DFT results

When CuMn2F9 [P-3m1] is calculated with r2SCAN+U, the energy above hull is 33 meV/atom, the states at Fermi level is 0.13 per eV per atom, the unenhanced Sommerfeld coefficient is 3.7 mJ/(mol K²) and the density is 3.50 g/cm³.

We ran r²SCAN on Hf₃Zn₂Al₄ intermetallic [C2/m] and found that its energy above hull is 54 meV/atom, its cohesive energy is 4.47 eV/atom, its states at Fermi level is 0.26 per eV per atom, its unenhanced Sommerfeld coefficient is 5.49 mJ/(mol K²), its density is 8.38 g/cm³ and its formation energy with spin-orbit coupling is -0.425 eV/atom.

We ran r2SCAN+U on calcium magnesium nickel fluoride (CaMgNiF₆) [P3̄1c] and found that its vibrational entropy (50 K) is 10.8 J/(mol K), its vibrational entropy (100 K) is 45.9 J/(mol K), its vibrational entropy (200 K) is 127.8 J/(mol K), its vibrational entropy (298 K) is 197.1 J/(mol K), its vibrational entropy (600 K) is 340.2 J/(mol K) and its vibrational entropy (1000 K) is 450.9 J/(mol K).

When La₅CoGa intermetallic [C2/c] is calculated with r²SCAN, the energy above hull is 99 meV/atom, the cohesive energy is 4.03 eV/atom, the states at Fermi level is 0.83 per eV per atom, the unenhanced Sommerfeld coefficient is 13.58 mJ/(mol K²) and the density is 6.53 g/cm³.

When orthorhombic SrSnO3 [Pnma] is calculated with r²SCAN, the vibrational entropy (50 K) is 7.0 J/(mol K), the vibrational entropy (100 K) is 29.0 J/(mol K), the vibrational entropy (200 K) is 75.0 J/(mol K), the vibrational entropy (298 K) is 112.0 J/(mol K), the vibrational entropy (600 K) is 189.0 J/(mol K) and the vibrational entropy (1000 K) is 250.5 J/(mol K).

We ran PBEsol+DMFT on Ta2Rh2In [I4/mmm] and found that its electronic heat capacity coefficient γ is 9.920 mJ/(mol K²).

We ran r2SCAN+U on potassium lithium iron oxide (K₂Li₃FeO₄) [P2₁/c] and found that its vibrational entropy (50 K) is 12 J/(mol K), its vibrational entropy (100 K) is 50 J/(mol K), its vibrational entropy (200 K) is 133 J/(mol K), its vibrational entropy (298 K) is 205 J/(mol K), its vibrational entropy (600 K) is 357 J/(mol K) and its vibrational entropy (1000 K) is 479 J/(mol K).

We ran r²SCAN on samarium magnesium germanide (Sm₄Mg₇Ge₆) [C2/m] and found that its energy above hull is 2 meV/atom, its states at Fermi level is 0.41 per eV per atom, its unenhanced Sommerfeld coefficient is 16.3 mJ/(mol K²) and its density is 5.28 g/cm³.

When a (111) film of Hf2Co6B (about 9 Å thick (on the ordered crystal's own axes)) is calculated with PBEsol+DMFT, the electronic heat capacity coefficient γ is 34.020 mJ/(mol K²).

When yttrium zirconium nitride (YZr₅N₆) [C2/m] is calculated with r²SCAN, the energy above hull is 22 meV/atom, the cohesive energy is 7.05 eV/atom, the states at Fermi level is 0.31 per eV per atom, the unenhanced Sommerfeld coefficient is 8.6 mJ/(mol K²) and the density is 7.02 g/cm³.

We ran r2SCAN+rVV10, harmonic, at constant volume on barium cadmium oxide (BaCd₂O₃) [Pmmn] and found that its harmonic heat capacity at 298 K by r2SCAN is 132.6 J/(mol K).

We ran PBEsol+DMFT on PdNiP [P-62m] (on the lattice of FeNiP) and found that its electronic heat capacity coefficient γ is 3.678 mJ/(mol K²).

We ran r2SCAN+U on manganese gallium oxide (Mn₃Ga₂O₈) [C2/m] and found that its vibrational entropy (50 K) is 9 J/(mol K), its vibrational entropy (100 K) is 43 J/(mol K), its vibrational entropy (200 K) is 130 J/(mol K), its vibrational entropy (298 K) is 212 J/(mol K), its vibrational entropy (600 K) is 402 J/(mol K) and its vibrational entropy (1000 K) is 558 J/(mol K).

When barium zirconium nitride (BaZrN₂) [P4/nmm] is calculated with r²SCAN, the lowest optical phonon at the zone centre (negative if imaginary) is 78.28 cm⁻¹, the mean linear thermal expansion coefficient at 300 K is 7.426 10⁻⁶/K, the mean Grüneisen parameter at 300 K is 1.269, the heat capacity at constant pressure at 300 K is 82.64 J/(mol K) and the entropy at 298.15 K is 102.12 J/(mol K).

We ran r2SCAN+rVV10 on Sn₃Te₃Se [P2₁/m] and found that its energy above hull is 54 meV/atom, its cohesive energy is 3.20 eV/atom, its states at Fermi level is 0.38 per eV per atom, its unenhanced Sommerfeld coefficient is 6.30 mJ/(mol K²), its density is 6.28 g/cm³ and its formation energy with spin-orbit coupling is -0.245 eV/atom.

We ran r²SCAN on lanthanum nickel antimonide (LaNi₄Sb₁₂) [Im3̄] and found that its energy above hull is 81 meV/atom, its cohesive energy is 3.36 eV/atom, its states at Fermi level is 0.67 per eV per atom, its unenhanced Sommerfeld coefficient is 26.9 mJ/(mol K²), its density is 7.62 g/cm³ and its formation energy with spin-orbit coupling is -0.236 eV/atom.